DFT results

According to mBEEF, VPdPt [Pmmn] (remark: doubtful: it includes the strain energy of another functional's geometry) has a relative energy vs. Pmmm ordering of 1.435 meV/atom.